r²SCAN predicts that In6AlP3As4 in R3m (at 1 GPa) has a volume per atom of 21.0 Å³ per atom.